triclinic C9H16O4 (No. 2) by r2SCAN+rVV10 -> shear modulus 6.5 GPa, Young's modulus 16.9 GPa, Poisson ratio 0.31, density 1.38 g/cm³, hydrostatic bulk modulus 13.5 GPa, universal anisotropy index 2.3
monoclinic MnVOF5·4H2O (No. 4) by r2SCAN+U+rVV10 -> shear modulus 18 GPa, Young's modulus 42 GPa
DyCuAl3 (I4mm) by GGA-PBEsol -> shear modulus 50 GPa, Young's modulus 127 GPa
rhombohedral Ir2RuSc4 (No. 166) by r²SCAN -> shear modulus 46.6 GPa, Young's modulus 125 GPa, Poisson ratio 0.34, density 8.52 g/cm³, hydrostatic bulk modulus 132 GPa, universal anisotropy index 0.92
monoclinic YLa5As6 (No. 12) by r2SCAN+rVV10 -> shear modulus 46.1 GPa, Young's modulus 114 GPa, Poisson ratio 0.24, density 5.96 g/cm³, hydrostatic bulk modulus 73.2 GPa, universal anisotropy index 0.73
orthorhombic Zr2Se (No. 58) by r²SCAN -> shear modulus 60.0 GPa, Young's modulus 155 GPa, Poisson ratio 0.29, density 7.14 g/cm³, hydrostatic bulk modulus 125 GPa, universal anisotropy index 0.70
orthorhombic CuLa4Te3 (No. 65) by r2SCAN+rVV10 -> shear modulus 25.5 GPa, Young's modulus 66.7 GPa, Poisson ratio 0.31, density 6.41 g/cm³, hydrostatic bulk modulus 57.2 GPa, universal anisotropy index 2.0
orthorhombic Ti3MgN4 (No. 65) by r²SCAN -> shear modulus 200 GPa, Young's modulus 478 GPa